Simulation summary

ZnCrO(PO4) in C2/c, No. 15 | r²SCAN+U shifted to the HSE06 gap | optical absorption edge at 1 μm⁻¹ (direct transitions only): 4.48 eV | theoretical absorption onset relative to the band gap: 0.25 eV | optical absorption edge at 10 μm⁻¹ (direct transitions only): 5.83 eV | α_direct at λ = 589 nm: 0.00 per μm | ideal solar cell efficiency for a 0.5 μm thick absorber with direct absorption only: 0.0 %
Mg2Rh2Ge3 in C2/m | r²SCAN | incompressibility: 115 GPa
Sr2CaSb2 in Cmc21 | r²SCAN | enthalpy of formation: -1.24 eV/atom
KCaLaH6 in P-6 | r²SCAN | average volume per atom: 13.9 A^3/atom
InGaO3 in R-3, No. 148, Cl_{O} defect | r²SCAN with HSE06 band edges (remark: further charges may be stable) | (0/+1) defect level above the top of the valence band: 3.40 eV | (0/+1) defect level below the bottom of the conduction band: 0.02 eV
RbPb2CeCl8 in P2/m | HSE | theoretical energy band gap: 4.12 eV
YRhIr (101) in Imma, No. 74, a half layer of Ir termination above Y | r²SCAN | E_surf: 2.11 J m-2
Ti8PdSn2 in C2/m, No. 12 | r²SCAN | C11: 190 GPa | C12: 85.2 GPa | C13: 66.4 GPa | C22: 206 GPa | C23: 94.8 GPa | C33: 168 GPa
InGa2F9 in P321, No. 150, p-type transport | r²SCAN + spin-orbit coupling (remark: The holes are so heavy that they may hop rather than move in bands, which the calculation assumes) | Seebeck coefficient at 900 K and a carrier concentration of 1e+18 cm⁻³: 892 μV K⁻¹ | Seebeck coefficient at 900 K and a carrier concentration of 1e+19 cm⁻³: 694 μV K⁻¹ | Seebeck coefficient at 900 K and a carrier concentration of 1e+20 cm⁻³: 496 μV K⁻¹ | Seebeck coefficient at 900 K and a carrier concentration of 1e+21 cm⁻³: 299 μV K⁻¹
Fe4Co in Fmmm, No. 69 | r²SCAN | reflectance at 450 nm: 52 % | reflectance at 550 nm: 53 % | reflectance at 633 nm: 56 % | reflectance at 650 nm: 56 %
SrLaCu2Sb2 in P-3m1 | r²SCAN+rVV10 | Fermi-level density of states g(EF) in the presence of SOC: 0.38 per eV per atom
cubic Cu2O(110)/cubic C(110) interface | r²SCAN+rVV10 with HSE06 band edges | valence band offset of the film with respect to the substrate: 0.572 eV | conduction band offset of the film with respect to the substrate: -2.78 eV